Computed values

Rb4NaCe3Se8 in R-3m by r²SCAN+rVV10 → ω$_{p}$ 0.09 eV, r.m.s. Fermi speed 0.08 ×10⁵ m/s, ρ$_{0λ}$ product 587 ×10⁻¹⁶ Ω m², minimum plasma frequency 0.01 eV, ω$_{p}$,max 0.11 eV, electrical resistivity times electron mean free path (ρ·λ) for transport along the best axis 398 ×10⁻¹⁶ Ω m²
Ti2Mn4Ge3C3 in C2/c by r2SCAN → ω$_{p}$ 2.05 eV, r.m.s. Fermi speed 2.73 ×10⁵ m/s, ρ$_{0λ}$ product 34.4 ×10⁻¹⁶ Ω m², minimum plasma frequency 1.96 eV, ω$_{p}$,max 2.17 eV, electrical resistivity times electron mean free path (ρ·λ) for transport along the best axis 30.5 ×10⁻¹⁶ Ω m²
RhSnS$_{4}$ (rhodium tin sulfide) in C2/m by r²SCAN+rVV10 → ω$_{p}$ 2.08 eV, r.m.s. Fermi speed 2.24 ×10⁵ m/s, ρ$_{0λ}$ product 28.3 ×10⁻¹⁶ Ω m², minimum plasma frequency 1.40 eV, ω$_{p}$,max 2.93 eV, electrical resistivity times electron mean free path (ρ·λ) for transport along the best axis 15.4 ×10⁻¹⁶ Ω m²
intermetallic Pd$_{5}$Ga$_{2}$Al in Pbam by r2SCAN → ω$_{p}$ 3.74 eV, r.m.s. Fermi speed 4.61 ×10⁵ m/s, ρ$_{0λ}$ product 18.1 ×10⁻¹⁶ Ω m², minimum plasma frequency 3.37 eV, ω$_{p}$,max 3.97 eV, electrical resistivity times electron mean free path (ρ·λ) for transport along the best axis 15.2 ×10⁻¹⁶ Ω m²
BaPrMn$_{2}$O$_{5}$ (barium praseodymium manganese oxide) in P4/mmm by r²SCAN+U → ω$_{p}$ 2.64 eV, r.m.s. Fermi speed 6.64 ×10⁵ m/s, ρ$_{0λ}$ product 46.8 ×10⁻¹⁶ Ω m², minimum plasma frequency 0.03 eV, ω$_{p}$,max 3.23 eV, electrical resistivity times electron mean free path (ρ·λ) for transport along the best axis 31.2 ×10⁻¹⁶ Ω m²
intermetallic Nb$_{3}$Rh$_{2}$Pt$_{3}$ in Pmmm by r2SCAN → ω$_{p}$ 4.40 eV, r.m.s. Fermi speed 4.22 ×10⁵ m/s, ρ$_{0λ}$ product 12.0 ×10⁻¹⁶ Ω m², minimum plasma frequency 3.91 eV, ω$_{p}$,max 4.82 eV, electrical resistivity times electron mean free path (ρ·λ) for transport along the best axis 9.72 ×10⁻¹⁶ Ω m²
LaScRuGe2 in I-4m2 by r2SCAN → ω$_{p}$ 3.30 eV, r.m.s. Fermi speed 3.89 ×10⁵ m/s, ρ$_{0λ}$ product 18.9 ×10⁻¹⁶ Ω m², minimum plasma frequency 2.51 eV, ω$_{p}$,max 3.63 eV, electrical resistivity times electron mean free path (ρ·λ) for transport along the best axis 16.5 ×10⁻¹⁶ Ω m²
intermetallic La$_{2}$AuZn$_{5}$ in Cmcm by r2SCAN → ω$_{p}$ 3.31 eV, r.m.s. Fermi speed 3.84 ×10⁵ m/s, ρ$_{0λ}$ product 18.2 ×10⁻¹⁶ Ω m², minimum plasma frequency 2.44 eV, ω$_{p}$,max 3.91 eV, electrical resistivity times electron mean free path (ρ·λ) for transport along the best axis 13.3 ×10⁻¹⁶ Ω m²
intermetallic PdAg$_{2}$Zn$_{4}$ in P2/m by r2SCAN → ω$_{p}$ 7.27 eV, r.m.s. Fermi speed 10.3 ×10⁵ m/s, ρ$_{0λ}$ product 10.1 ×10⁻¹⁶ Ω m², minimum plasma frequency 6.78 eV, ω$_{p}$,max 7.97 eV, electrical resistivity times electron mean free path (ρ·λ) for transport along the best axis 8.80 ×10⁻¹⁶ Ω m²
intermetallic AuSn$_{2}$ in Pnnm by r2SCAN → ω$_{p}$ 5.73 eV, r.m.s. Fermi speed 9.97 ×10⁵ m/s, ρ$_{0λ}$ product 16.1 ×10⁻¹⁶ Ω m², minimum plasma frequency 4.18 eV, ω$_{p}$,max 6.64 eV, electrical resistivity times electron mean free path (ρ·λ) for transport along the best axis 11.8 ×10⁻¹⁶ Ω m²
Fe4Rh2Pd3 in P-3m1 by r2SCAN → ω$_{p}$ 5.04 eV, r.m.s. Fermi speed 4.40 ×10⁵ m/s, ρ$_{0λ}$ product 13.1 ×10⁻¹⁶ Ω m², minimum plasma frequency 4.96 eV, ω$_{p}$,max 5.20 eV, electrical resistivity times electron mean free path (ρ·λ) for transport along the best axis 12.9 ×10⁻¹⁶ Ω m²
intermetallic Pt$_{5}$Cu$_{4}$Zn in P4/mmm by r2SCAN → ω$_{p}$ 6.63 eV, r.m.s. Fermi speed 6.60 ×10⁵ m/s, ρ$_{0λ}$ product 8.33 ×10⁻¹⁶ Ω m², minimum plasma frequency 5.77 eV, ω$_{p}$,max 7.02 eV, electrical resistivity times electron mean free path (ρ·λ) for transport along the best axis 7.07 ×10⁻¹⁶ Ω m²
intermetallic Sr$_{5}$Ag$_{4}$Zn in P4/mmm by r2SCAN → ω$_{p}$ 4.73 eV, r.m.s. Fermi speed 5.69 ×10⁵ m/s, ρ$_{0λ}$ product 14.2 ×10⁻¹⁶ Ω m², minimum plasma frequency 4.59 eV, ω$_{p}$,max 4.79 eV, electrical resistivity times electron mean free path (ρ·λ) for transport along the best axis 13.0 ×10⁻¹⁶ Ω m²
intermetallic Ca$_{2}$YNi$_{6}$Zn$_{9}$ in P6/mmm by r2SCAN → ω$_{p}$ 4.20 eV, r.m.s. Fermi speed 4.40 ×10⁵ m/s, ρ$_{0λ}$ product 13.6 ×10⁻¹⁶ Ω m², minimum plasma frequency 3.23 eV, ω$_{p}$,max 5.65 eV, electrical resistivity times electron mean free path (ρ·λ) for transport along the best axis 8.43 ×10⁻¹⁶ Ω m²
ZrGeTe in P4/nmm by r2SCAN → ω$_{p}$ 3.45 eV, r.m.s. Fermi speed 7.25 ×10⁵ m/s, ρ$_{0λ}$ product 31.7 ×10⁻¹⁶ Ω m², minimum plasma frequency 1.19 eV, ω$_{p}$,max 4.14 eV, electrical resistivity times electron mean free path (ρ·λ) for transport along the best axis 22.6 ×10⁻¹⁶ Ω m²
Hf2PdCu3Al2 in P-4m2 by r2SCAN → ω$_{p}$ 4.32 eV, r.m.s. Fermi speed 7.03 ×10⁵ m/s, ρ$_{0λ}$ product 18.9 ×10⁻¹⁶ Ω m², minimum plasma frequency 4.29 eV, ω$_{p}$,max 4.34 eV, electrical resistivity times electron mean free path (ρ·λ) for transport along the best axis 18.4 ×10⁻¹⁶ Ω m²
Mo2Mn3Si in R-3m by r2SCAN → ω$_{p}$ 2.07 eV, r.m.s. Fermi speed 1.88 ×10⁵ m/s, ρ$_{0λ}$ product 23.2 ×10⁻¹⁶ Ω m², minimum plasma frequency 2.01 eV, ω$_{p}$,max 2.10 eV, electrical resistivity times electron mean free path (ρ·λ) for transport along the best axis 23.1 ×10⁻¹⁶ Ω m²
FeIr3 in Cmmm by r2SCAN → ω$_{p}$ 5.95 eV, r.m.s. Fermi speed 4.82 ×10⁵ m/s, ρ$_{0λ}$ product 7.83 ×10⁻¹⁶ Ω m², minimum plasma frequency 5.03 eV, ω$_{p}$,max 7.38 eV, electrical resistivity times electron mean free path (ρ·λ) for transport along the best axis 5.71 ×10⁻¹⁶ Ω m²
intermetallic NbPt$_{2}$Cu in P4/mmm by r2SCAN → ω$_{p}$ 6.07 eV, r.m.s. Fermi speed 5.81 ×10⁵ m/s, ρ$_{0λ}$ product 8.32 ×10⁻¹⁶ Ω m², minimum plasma frequency 5.30 eV, ω$_{p}$,max 6.42 eV, electrical resistivity times electron mean free path (ρ·λ) for transport along the best axis 7.47 ×10⁻¹⁶ Ω m²
intermetallic Sc$_{4}$Ru$_{2}$CuZn in R-3m by r2SCAN → ω$_{p}$ 4.61 eV, r.m.s. Fermi speed 4.78 ×10⁵ m/s, ρ$_{0λ}$ product 11.9 ×10⁻¹⁶ Ω m², minimum plasma frequency 4.60 eV, ω$_{p}$,max 4.62 eV, electrical resistivity times electron mean free path (ρ·λ) for transport along the best axis 11.9 ×10⁻¹⁶ Ω m²
VW2B4 in Immm by r2SCAN → ω$_{p}$ 4.73 eV, r.m.s. Fermi speed 5.07 ×10⁵ m/s, ρ$_{0λ}$ product 12.1 ×10⁻¹⁶ Ω m², minimum plasma frequency 4.14 eV, ω$_{p}$,max 5.15 eV, electrical resistivity times electron mean free path (ρ·λ) for transport along the best axis 10.6 ×10⁻¹⁶ Ω m²
intermetallic Ti$_{3}$Mo$_{2}$Au in P4/mmm by r2SCAN → ω$_{p}$ 4.48 eV, r.m.s. Fermi speed 3.67 ×10⁵ m/s, ρ$_{0λ}$ product 9.60 ×10⁻¹⁶ Ω m², minimum plasma frequency 3.43 eV, ω$_{p}$,max 4.93 eV, electrical resistivity times electron mean free path (ρ·λ) for transport along the best axis 8.02 ×10⁻¹⁶ Ω m²
intermetallic CaPd$_{2}$Al$_{2}$ in I4/mmm by r2SCAN → ω$_{p}$ 5.77 eV, r.m.s. Fermi speed 7.58 ×10⁵ m/s, ρ$_{0λ}$ product 11.8 ×10⁻¹⁶ Ω m², minimum plasma frequency 3.90 eV, ω$_{p}$,max 6.51 eV, electrical resistivity times electron mean free path (ρ·λ) for transport along the best axis 9.16 ×10⁻¹⁶ Ω m²
V$_{2}$PdN (vanadium palladium nitride) in Pmmn by r2SCAN → ω$_{p}$ 3.17 eV, r.m.s. Fermi speed 2.33 ×10⁵ m/s, ρ$_{0λ}$ product 12.8 ×10⁻¹⁶ Ω m², minimum plasma frequency 1.48 eV, ω$_{p}$,max 4.00 eV, electrical resistivity times electron mean free path (ρ·λ) for transport along the best axis 8.55 ×10⁻¹⁶ Ω m²
BaAg3As2 in C2/m by r2SCAN → ω$_{p}$ 2.20 eV, r.m.s. Fermi speed 4.36 ×10⁵ m/s, ρ$_{0λ}$ product 49.1 ×10⁻¹⁶ Ω m², minimum plasma frequency 1.18 eV, ω$_{p}$,max 2.76 eV, electrical resistivity times electron mean free path (ρ·λ) for transport along the best axis 34.0 ×10⁻¹⁶ Ω m²
Nb8Pd in I4/mmm by r2SCAN → ω$_{p}$ 5.03 eV, r.m.s. Fermi speed 4.56 ×10⁵ m/s, ρ$_{0λ}$ product 9.63 ×10⁻¹⁶ Ω m², minimum plasma frequency 4.61 eV, ω$_{p}$,max 5.77 eV, electrical resistivity times electron mean free path (ρ·λ) for transport along the best axis 7.34 ×10⁻¹⁶ Ω m²
Mg4Au5Bi in P4/mmm by r2SCAN → ω$_{p}$ 6.34 eV, r.m.s. Fermi speed 10.1 ×10⁵ m/s, ρ$_{0λ}$ product 13.1 ×10⁻¹⁶ Ω m², minimum plasma frequency 5.29 eV, ω$_{p}$,max 6.81 eV, electrical resistivity times electron mean free path (ρ·λ) for transport along the best axis 11.3 ×10⁻¹⁶ Ω m²
intermetallic La$_{5}$Ni$_{2}$Sn in I4/mcm by r2SCAN → ω$_{p}$ 2.17 eV, r.m.s. Fermi speed 2.39 ×10⁵ m/s, ρ$_{0λ}$ product 27.3 ×10⁻¹⁶ Ω m², minimum plasma frequency 1.88 eV, ω$_{p}$,max 2.29 eV, electrical resistivity times electron mean free path (ρ·λ) for transport along the best axis 24.9 ×10⁻¹⁶ Ω m²
ordered Ta$_{1.5}$Nb$_{0.5}$Co in Fmm2 by r2SCAN → ω$_{p}$ 3.54 eV, r.m.s. Fermi speed 3.06 ×10⁵ m/s, ρ$_{0λ}$ product 13.0 ×10⁻¹⁶ Ω m², minimum plasma frequency 3.48 eV, ω$_{p}$,max 3.64 eV, electrical resistivity times electron mean free path (ρ·λ) for transport along the best axis 12.4 ×10⁻¹⁶ Ω m²
Y6SbP2S3 in C2/m by r2SCAN → ω$_{p}$ 3.79 eV, r.m.s. Fermi speed 6.41 ×10⁵ m/s, ρ$_{0λ}$ product 23.1 ×10⁻¹⁶ Ω m², minimum plasma frequency 3.11 eV, ω$_{p}$,max 4.36 eV, electrical resistivity times electron mean free path (ρ·λ) for transport along the best axis 18.3 ×10⁻¹⁶ Ω m²
intermetallic V$_{9}$W$_{4}$ in R-3m by r2SCAN → ω$_{p}$ 2.61 eV, r.m.s. Fermi speed 2.47 ×10⁵ m/s, ρ$_{0λ}$ product 20.4 ×10⁻¹⁶ Ω m², minimum plasma frequency 2.59 eV, ω$_{p}$,max 2.65 eV, electrical resistivity times electron mean free path (ρ·λ) for transport along the best axis 20.1 ×10⁻¹⁶ Ω m²
VRuAg2 in P4/nmm by r2SCAN → ω$_{p}$ 5.00 eV, r.m.s. Fermi speed 5.50 ×10⁵ m/s, ρ$_{0λ}$ product 11.8 ×10⁻¹⁶ Ω m², minimum plasma frequency 3.18 eV, ω$_{p}$,max 5.70 eV, electrical resistivity times electron mean free path (ρ·λ) for transport along the best axis 9.41 ×10⁻¹⁶ Ω m²